{"formula": "Y6FeGe2", "sg": "P-62m", "xc": "r²SCAN", "log-log slope of magnetic moment versus volume": 0.69, "B [GPa]": 62.4}
{"formula": "LaF3", "sg": "P-3c1", "case": "holes", "xc": "r²SCAN + SOC", "Seebeck coefficient at 300 K and a carrier concentration of 1e+18 cm⁻³ [μV/K]": 633, "Seebeck coefficient at 300 K and a carrier concentration of 1e+19 cm⁻³ [μV/K]": 436, "Seebeck coefficient at 300 K and a carrier concentration of 1e+20 cm⁻³ [μV/K]": 247, "Seebeck coefficient at 300 K and a carrier concentration of 1e+21 cm⁻³ [μV/K]": 116}
{"formula": "EuLi2GeS4", "sg": "I-42m", "xc": "r²SCAN", "E_f [eV/atom]": -1.42}
{"formula": "chalcopyrite magnesium germanium phosphide", "case": "Mg_i diffusion, ion charge: 2, path: the easiest", "xc": "HSE06 on a learned potential's paths", "migration energy [eV]": 0.50}
{"formula": "RbK2CuSe2", "sg": "I4/mmm", "xc": "r²SCAN", "atomic volume [Å^3/atom]": 38.1}
{"formula": "AlBiAsO6", "sg": "P-31c", "xc": "r²SCAN", "ratio of absorption cross-section to particle volume for a small sphere suspended in water at wavelengths of 400 to 700 nm [μm²/μm³]": 16, "ratio of absorption cross-section to particle volume for a small sphere suspended in water at wavelengths of 700 to 1350 nm [μm²/μm³]": 13}
{"formula": "Bi2Ge2Se5(0001) surface", "sg": "P-3m1", "xc": "band alignment in G0W0 (on r²SCAN's bands)", "remark": "the crystal distorts in a learned potential", "surface quasiparticle ionisation energy (IE) from G_0W_0 [eV]": 5.72, "surface G0W0 electron affinity [eV]": 5.07, "VBO for holes coming from CdTe (G₀W₀, most stable face) [eV]": -0.57, "limiting band-offset barrier for carriers from CdTe (G₀W₀) [eV]": -0.58, "G₀W₀ CBO vs. CdTe at the lowest-energy facet [eV]": -0.58}
{"formula": "W5As4", "sg": "I4/m", "xc": "r²SCAN", "imaginary dielectric function ε_2 (interband only) at 3 eV": 13, "imaginary dielectric function ε_2 (interband only) at 5 eV": 14}
{"formula": "La7Te8", "sg": "P4_332", "xc": "r²SCAN+rVV10", "elastic shear modulus [GPa]": 26, "E [GPa]": 67}
{"formula": "gold difluoride", "sg": "Immm", "xc": "r²SCAN+rVV10", "one-dimensional r.m.s. amplitude of vibration of gold atoms at 0 K [Å]": 0.037, "one-dimensional r.m.s. amplitude of vibration of fluorine atoms at 0 K [Å]": 0.066}
{"formula": "GaPt6Ba2Ge", "sg": "R-3m", "xc": "r²SCAN", "unscreened Drude plasma frequency ħω_p [eV]": 3.24, "lowest principal unscreened plasma frequency [eV]": 1.75, "ħω of the lowest plasmon [eV]": 11.24, "solar absorptivity of the opaque material [%]": 47, "T_vis of a 10 nm film [%]": 28, "width of the hyperbolic region [eV]": 0.00}
{"formula": "Ga2Nb", "sg": "I4_1/amd", "xc": "r²SCAN", "Nb 4d partial density of states at the Fermi level per eV per Nb atom": 0.67, "Ga 4s partial density of states at the Fermi level per eV per Ga atom": 0.030, "Ga 4p partial density of states at the Fermi level per eV per Ga atom": 0.12}
{"formula": "TaTi2N3", "sg": "P6_3/mmc", "xc": "r²SCAN", "bulk elastic modulus [GPa]": 316}
{"formula": "FeY4Sb", "sg": "C2/c", "xc": "r²SCAN", "calculated electronic band gap [eV]": 0.00}
{"formula": "SrNaAs", "sg": "P-62m", "case": "electrons", "xc": "HSE06 + SOC", "maximum power factor divided by relaxation time at 300 K with a Seebeck coefficient magnitude of at least 100 μV/K [×10¹⁰ W/(m K² s)]": 1.5, "maximum power factor divided by relaxation time at 600 K with a Seebeck coefficient magnitude of at least 100 μV/K [×10¹⁰ W/(m K² s)]": 3.9, "maximum power factor divided by relaxation time at 900 K with a Seebeck coefficient magnitude of at least 100 μV/K [×10¹⁰ W/(m K² s)]": 12}
{"formula": "CrLi2O2", "sg": "P-3m1", "xc": "GGA-PBEsol", "remark": "not the ground state", "min. optical phonon freq. at Γ (imag. as negative) [1/cm]": -104.5}